DFT results

K₂MgTiS₄ in P2; r²SCAN; unit-cell volume (8 atoms): 175.3 Å³
CrGeO₄ in I4₁md; PET-OMat-S (machine-learned potential); cell volume (24 atoms): 236.2 Å³
NaV₂Se₄ in Pnnm; r²SCAN; unit-cell volume (Z = 2): 308.0 Å³
Ba₃SrLi₃AgAs₄ in Cm; PET-MAD-S 1.6 (machine-learned potential); unit cell volume: 637.1 Å³; number of atoms in the cell: 24
Pb₆Te₃Se₂S in Pmm2; r²SCAN; unit cell volume: 382.9 Å³; number of atoms in the cell: 12
half-Heusler ZrCoBi; r²SCAN; cell volume V: 236.4 Å³; number of formula units Z: 4
TaW₄ in I4/mmm; r²SCAN; volume of the unit cell: 162.5 Å³; number of formula units Z: 2; volume per atom: 16.25 Å³
Pd₈Ag in I4/mmm; GGA-PBEsol; unit cell volume (18 atoms): 265.8 Å³
TaTiVCu in Ama2; r2SCAN+D3(BJ); volume of the conventional unit cell (Z = 4): 233.5 Å³; volume per atom: 14.59 Å³
Ag₃AuZn₂O₈ in P-1; GGA-PBEsol; unit-cell volume: 163.0 Å³; number of atoms in the cell: 14; volume per atom: 11.65 Å³
Sc4N2Se3 in C2/m; r²SCAN; volume of the conventional unit cell (Z = 2): 345.0 Å³
germanium dioxide in C2/m; SevenNet-0 (machine-learned potential); cell volume V: 185.0 Å³; number of formula units Z: 6
Mo2CoNiSi2 in R-3m; PET-OMat-S (machine-learned potential); cell volume V (hexagonal axes): 263.9 Å³; number of atoms in the cell: 18; volume per atom: 14.66 Å³
CaRhZn in Pnma; GGA-PBEsol; unit cell volume (12 atoms): 223.7 Å³
RbNbI₃ in P6₃/mmc; r2SCAN+rVV10; volume of the conventional unit cell: 373.3 Å³; number of formula units Z: 2
Sc5HfN5 in C2/m; r²SCAN; volume of the conventional unit cell (Z = 2): 275.0 Å³; volume per atom: 12.50 Å³
LuGaO₃ in P6₃/mmc; r²SCAN; volume of the unit cell: 120.1 Å³; number of atoms in the cell: 10; volume per atom: 12.01 Å³
lanthanum scandate in R-3c; SCAN; conventional cell volume (hexagonal axes): 398.6 Å³; number of atoms in the cell: 30; volume per atom: 13.29 Å³
TiVAl4 in P4/nmm; r²SCAN; conventional cell volume: 179.9 Å³; number of atoms in the cell: 12
ScAlN₂ in C2/m; MACE-MPA-0+D3(BJ) (machine-learned potential); unit cell volume: 157.7 Å³; number of formula units Z: 4; volume per atom: 9.855 Å³
Cs₅H₃F₂ in C2/m; GGA-PBEsol; volume of the conventional unit cell: 570.7 Å³; number of atoms in the cell: 20
ScMgTl in P6₃/mmc; r²SCAN; unit cell volume: 133.6 Å³; number of formula units Z: 2
SnPb₅C₄Ge₂ in P3m1; GGA-PBEsol; volume of the unit cell: 256.3 Å³; number of formula units Z: 1
EuPtAl2 in R-3m; GGA-PBEsol; cell volume (hexagonal axes): 249.8 Å³; number of formula units Z: 3
Sc₃Ru₃Ge₂As in P-62m; r²SCAN; unit cell volume: 145.8 Å³; number of formula units Z: 1
In4C3 in R-3m; GGA-PBEsol; unit cell volume (hexagonal axes, Z = 3): 351.1 Å³; volume per atom: 16.72 Å³
CaZnHf₂O₆ in Imm2; GGA-PBEsol; cell volume V (Z = 2): 242.2 Å³
V₄Ga₂N in I4₁/amd; r²SCAN; volume of the unit cell (Z = 4): 355.3 Å³
AlB2-type TaB2 in P6/mmm; PBE+rVV10L; unit cell volume: 27.60 Å³; number of atoms in the cell: 3
NbO(PO4) in Pnma; r²SCAN; volume of the conventional unit cell (28 atoms): 366.5 Å³
GeSnO4 in Cmmm; LDA; volume of the conventional unit cell: 125.6 Å³; number of formula units Z: 2
ordered SnAs₀.₈P₀.₂ in I4/mmm; r²SCAN; conventional cell volume: 466.2 Å³; number of atoms in the cell: 20